First-principles data

When PdSn₂ intermetallic (space group Fm3̄m, No. 225) is calculated with r2SCAN, harmonic, the ratio of the lowest phonon gap's upper edge to its lower (1 if there is no gap) by r2SCAN is 1, the zero-point energy by r2SCAN is 20.1 meV per atom and the vibrational entropy at 298 K by r2SCAN is 130.2 J/(mol K).